First-principles data

HSE06+SOC predicts that holes in monoclinic CaTe₂O₅ (P2₁/c) has a S at carrier concentration 1e+18 cm⁻³ and T = 900 K of 789 μV K⁻¹, a S at carrier concentration 1e+19 cm⁻³ and T = 900 K of 590 μV K⁻¹, a S at carrier concentration 1e+20 cm⁻³ and T = 900 K of 392 μV K⁻¹ and a S at carrier concentration 1e+21 cm⁻³ and T = 900 K of 197 μV K⁻¹.
HSE06+SOC gives CdSe/Zn0.5625Cd0.25Mg0.1875Te on ZnTe(110) a conduction-band offset (Zn₀.₅₆₂₅Cd₀.₂₅Mg₀.₁₈₇₅Te minus CdSe) of 1.24 eV, a valence-band offset (CdSe minus Zn₀.₅₆₂₅Cd₀.₂₅Mg₀.₁₈₇₅Te) of -0.772 eV, a calculated band gap Eg of CdSe of 1.38 eV and a calculated band gap Eg of Zn₀.₅₆₂₅Cd₀.₂₅Mg₀.₁₈₇₅Te of 1.85 eV.
r²SCAN predicts that V₃Si on InP(001) has an interfacial energy per unit area (γ_int) of 0.72 J/m².
r²SCAN gives tetragonal Au₄Y₅La (P4/mmm) a La 5d partial density of states at the Fermi level per eV per La atom of 1.64, a La 4f partial density of states at the Fermi level per eV per La atom of 0.16, an Y 4d partial density of states at the Fermi level per eV per Y atom of 0.76 and an Au 5d partial density of states at the Fermi level per eV per Au atom of 0.079.
r²SCAN gives rhombohedral HfLa₂CaO₆ (R3) a Fröhlich α (electrons) of 3.33, a polaron binding energy for electrons of 230 meV, an αh of 5.14, a hole polaron stabilization energy of 359 meV and an effective longitudinal optical phonon frequency of 65 meV.
r²SCAN predicts that orthorhombic Pd₂NiTe₂ (Ibam) has a DOS at the Fermi level (SOC included) of 0.51 per eV per atom.
HSE predicts that Ba3Fe2GaO9 (P-3m1) has a max abs(m) in Fe atomic spheres of 3.43 Bohr magnetons.
HSE predicts that hexagonal Ni₇Mn (P6̄m2) has a calculated band gap of 0.00 eV.
r2SCAN+rVV10 predicts that the AgMg(110)/WB(112) interface has an interface separation energy of 2.38 J/m², a metal–substrate work of adhesion Wa (not exceeding 2σ_metal) of 2.18 J/m², a contact angle (CA) of 0 degrees and a film–substrate separation of 2.00 Å.
r2SCAN+U predicts that Ba4TiNb3O12 (Im-3m) has a Ba 5p orbital occupancy per atom of 5.9, an EF-referenced center of mass of the occupied Ba 5p partial DOS of -13.70 eV, a Ti 3d orbital occupancy per atom of 2.1, an EF-referenced center of mass of the occupied Ti 3d partial DOS of -4.56 eV, a Nb 4d orbital occupancy per atom of 2.8 and an EF-referenced center of mass of the occupied Nb 4d partial DOS of -5.35 eV.
r2SCAN+U predicts that triclinic MoULi₂O₆ (P1) has an E_above_hull of 93 meV/atom and a crystallographic density Dx of 6.47 g/cm3.
r2SCAN with HSE06 band edges predicts that Mg incorporated on the Y sublattice in monoclinic YCN₂F (P2₁/m) (remark: further charges may be stable) has an unpaired-spin count for q = 0 of 1 and an unpaired-spin count for q = -1 of 0.00.
r²SCAN gives α-CuI₂O₆ an incompressibility of 36 GPa.
HSE predicts that kyawthuite (BiSbO₄) has a calculated band gap of 3.69 eV.
GGA-PBEsol gives the (1 0 1) surface of tetragonal Rh₄MnHf₅ (P4/mmm) (9.4 Å slab) a calculated band gap of 0.00 eV.
r²SCAN gives the (0 0 1) surface of orthorhombic VTi₃C₃ (Cmcm) (10.8 Å slab) a mean NN distance of 2.018 Å, a film thickness (nucleus to nucleus) of 8.924 Å and a minimum interatomic distance of 1.925 Å.
r2SCAN+rVV10 with HSE06 band edges gives RbTbSe₂(0001) [R3̄m] grown on ZnSnAs₂(110) [I4̄2d] (remark: 4f levels left out) a valence-band offset (RbTbSe₂ minus ZnSnAs₂) of 0.263 eV and a conduction-band offset (RbTbSe₂ minus ZnSnAs₂) of 2.16 eV.
r²SCAN predicts that a neutral B vacancy in Ca2B2O5 (P21/c) (site 4e at 0.34 0.54 0.34, B-rich) has a ΔEf of 8.96 eV.
r²SCAN gives cubic AgRuSc₂ (Fm3̄m) a free-carrier plasma energy without interband screening of 5.28 eV, a lowest plasmon energy of 10.22 eV, a negative of the ratio of the real to the imaginary part of the permittivity at 633 nm of 0.15, a solar absorptivity of the opaque material of 41 %, a luminous transmittance T_lum for a 10 nm thin film of 32 % and an interband ε2 averaged over 800–2500 nm of 29.
r²SCAN gives monoclinic Cu₄Ag₃ (Cm) a cell parameter a of 10.78 Å, a lattice constant b of 2.778 Å, a cell length c of 6.792 Å, a crystallographic density Dx of 9.787 g/cm3, a mean NN distance of 2.553 Å and a conventional unit-cell parameter β of 105.4 degrees.
r²SCAN gives monoclinic Sn₂NiTi₅ (Pm) a worst-axis resistivity scaling figure of merit ρ0 × λ of 224 ×10⁻¹⁶ Ω m².
r²SCAN predicts that tetragonal Pt₃CrY₂Si₄ (P4̄m2) has a principal component of the electric field gradient at the yttrium site of 3.24 ×10²¹ V/m², an asymmetry parameter of the electric field gradient at Y of 0.30, a principal component of the electric field gradient at the chromium site of -2.50 ×10²¹ V/m², an asymmetry parameter of the electric field gradient at Cr of 0.00, an absolute value of the nuclear quadrupole coupling constant of chromium of 9.08 MHz and a highest zero-field quadrupole resonance frequency of the Cr nuclei of 4.54 MHz.
r²SCAN predicts that interstitial Au in amorphous In₀.₁₄₂₉Ga₀.₁₄₂₉Zn₀.₁₄₂₉O₀.₅₇₁₄ (site-averaged, EF at VBM, μ_Au from fcc Au) (remark: the same calculation in HSE06 failed its lab check; a learned potential made the glass) has an E_form for charge state +3 of -0.38 eV, an E_form for charge state +2 of 0.25 eV, an E_form for charge state +1 of 0.50 eV, an E_form for charge state 0 of 2.69 eV and an E_form for charge state -1 of 4.36 eV.
HSE predicts that a Pt-on-Ge antisite in cubic In₆PtGe₂O₉ (Fm3̄m) has a transition level ε(0/−1) measured from the VBM of 0.46 eV, a transition level ε(0/−1) measured down from the CBM of 2.08 eV, a transition level ε(−1/−2) measured from the VBM of 1.31 eV, a transition level ε(−1/−2) measured down from the CBM of 1.24 eV, a transition level ε(−2/−3) measured from the VBM of 1.74 eV and a transition level ε(−2/−3) measured down from the CBM of 0.80 eV.